Computed values

Within LDA, Nb4ZnGaC2 (P-6m2) is found to have a unit cell volume of 112.9 Å³ and a number of atoms in the cell of 8.
Within r²SCAN, La3NbO7 (Pnma) is found to have a cell volume of 666.1 Å³ and a number of formula units Z of 4.
Heusler Pd2TiAl was studied in r²SCAN, where its unit-cell volume (16 atoms) equals 239.5 Å³.
Within r²SCAN0, Na3Lu(PO4)2 (Pnnm) is found to have a conventional cell volume of 334.3 Å³ and a number of formula units Z of 2.
ScNb2Pd (F-43m) was studied in r²SCAN, where its unit-cell volume (Z = 4) equals 281.3 Å³.
C9Si (R3m, no. 160) was studied in GGA-PBEsol, where its cell volume V (hexagonal axes) equals 195.4 Å³, its number of atoms in the cell equals 30 and its volume per atom equals 6.513 Å³.
Within LDA, Hf2SnS6 (C2/m) is found to have a unit cell volume (Z = 2) of 376.9 Å³ and a volume per atom of 20.94 Å³.
the palladium indium arsenide Pd7InAs2 (I4/mmm, no. 139) was studied in r²SCAN, where its unit-cell volume equals 328.0 Å³ and its number of formula units Z equals 2.
Y2Ir2In intermetallic (Immm, no. 71) was studied in LDA, where its unit cell volume (Z = 2) equals 204.9 Å³.
Ni3PdZn4 (P4/mmm) was studied in r²SCAN, where its unit-cell volume (Z = 1) equals 97.36 Å³.
the titanium tin oxide Ti2SnO6 (P-31m, no. 162) was studied in SevenNet-0 (machine-learned potential), where its conventional cell volume equals 99.63 Å³ and its number of formula units Z equals 1.
Ag8S (F-43m) was studied in r²SCAN, where its unit cell volume (Z = 4) equals 730.9 Å³ and its volume per atom equals 20.30 Å³.